{"formula": "Nb2RhCo2", "sg": "P4/mbm, tetragonal", "case": "neutral Nb-on-Rh antisite, 30-atom supercell, elemental reference states", "xc": "r²SCAN", "E_form [eV]": 0.86}
{"formula": "BaSiN2", "sg": "Cmce, orthorhombic", "xc": "LAK", "remark": "doubtful: it includes the strain energy of another functional's geometry", "E_form [eV per atom]": -1.33}
{"formula": "Mg2In3VS8", "sg": "R-3m, rhombohedral", "xc": "r²SCAN", "VB1–VB2 splitting in the spin channel of the VBM [eV]": 0.15}
{"formula": "Ni5Co2Sn", "sg": "I4/mmm, tetragonal", "xc": "SevenNet-0 (machine-learned potential)", "average volume per atom [Å^3/atom]": 12.0}
{"formula": "ScPt5Ge", "sg": "P4/mmm, tetragonal", "xc": "r²SCAN", "remark": "metallic, and in good metals electrons carry most of the heat", "Pugh ratio (K/G)": 2.45, "longitudinal elastic wave velocity (vl) [km s⁻¹]": 4.49, "shear-wave speed cs [km s⁻¹]": 2.31, "average sound velocity [km s⁻¹]": 2.59, "Debye temperature [K]": 305, "minimum lattice contribution to the thermal conductivity [W m⁻¹ K⁻¹]": 0.79}
{"formula": "LaFeSi3", "sg": "I4mm", "case": "-1.5% uniaxial strain along [110]", "xc": "PBEsol+DMFT", "theoretical band gap [eV]": 0.00}
{"formula": "monolayer MoSe2 on Au(110)", "xc": "r2SCAN+rVV10", "unrelaxed work of adhesion [J/m2]": 0.819, "interlayer spacing at the contact [Å]": 2.56, "contact work function [eV]": 5.01, "vacuum level shift on adding the 2D layer [eV]": -0.636}
{"formula": "C13H22O", "sg": "P2_1, monoclinic", "xc": "r2SCAN+rVV10", "average Bader volume per C atom [Å³]": 8.1, "average Bader volume per H atom [Å³]": 6.9, "average Bader volume per O atom [Å³]": 16.8}
{"formula": "Pt in place of Ti at the interface of C54-TiSi2(311) on Si(111)", "case": "0.43×10¹⁴ per cm²", "xc": "r²SCAN", "remark": "another sort of site lies lower; an idealized interface; this method failed its lab check", "dopant-induced shift of the electron Schottky barrier [eV]": 0.01}
{"formula": "LaAgSb2", "sg": "P4/nmm", "case": "(001) surface, ending in 2 Sb over La and, on the other side, ending in La over Sb", "xc": "r2SCAN+rVV10", "surface energy γ̄ (mean of top and bottom surfaces) [J/m2]": 1.26, "average of the principal surface stresses (mean of both faces, tension positive) [N/m]": -0.2}
{"formula": "Cu3TaTe3Se", "sg": "R3m", "case": "(0001) surface, ending in Ta over 3 Te, from the bulk band edges", "xc": "r2SCAN+rVV10", "surface electron affinity χ [eV]": 2.88}
{"formula": "La2IrSi", "sg": "Amm2", "xc": "Eliashberg theory (on r2SCAN's linear response, with PBEsol's spin-orbit correction)", "electronic heat capacity coefficient calculated with r2SCAN, after any correction for spin-orbit interaction [mJ/(mol K²)]": 14.83, "r2SCAN superconducting critical temperature from the anisotropic Eliashberg equations with any spin–orbit coupling (SOC) correction applied [K]": 4.9, "electron-phonon mass enhancement parameter λ": 0.97, "isotropic Eliashberg Tc [K]": 4.8, "relative spread of the superconducting gap over the Fermi surface (r2SCAN, with any SOC correction) [%]": 27, "intrinsic London penetration depth from r²SCAN, with any correction for spin-orbit coupling [nm]": 98}
{"formula": "V11FeB8", "sg": "P2/m, monoclinic", "xc": "r²SCAN", "V 3d electron count per atom (filled states)": 3.9, "centroid of the occupied V 3d PDOS (EF = 0) [eV]": -2.15, "Fe 3d electron count per atom (filled states)": 6.7, "centroid of the occupied Fe 3d PDOS (EF = 0) [eV]": -2.62, "B 2p electron count per atom (filled states)": 2.7, "centroid of the occupied B 2p PDOS (EF = 0) [eV]": -3.78}
{"formula": "AgAsF6", "sg": "R-3, rhombohedral", "xc": "r²SCAN", "main Raman peak position [cm^-1]": 657, "percentage of the total Raman spectral area in the strongest line": 69, "scattering efficiency of the strongest Raman-active phonon [×10⁻⁹ per cm per sr]": 230, "Raman scattering efficiency dS/dΩ summed over all modes [×10⁻⁹ per cm per sr]": 320, "average electronic contribution to the dielectric constant": 2.23}
{"formula": "Zr6NiS2", "sg": "P-62m, hexagonal", "xc": "r²SCAN", "N_4d(EF) of Zr in states/(eV·Zr atom)": 0.61, "N_3d(EF) of Ni in states/(eV·Ni atom)": 0.47, "N_3p(EF) of S in states/(eV·S atom)": 0.054}
{"formula": "BeTh4Zr2Cl12", "sg": "P-1, triclinic", "case": "neutral Cl vacancy defect", "xc": "r2SCAN+rVV10", "total magnetic moment change ΔM upon vacancy formation [μ_B]": 1}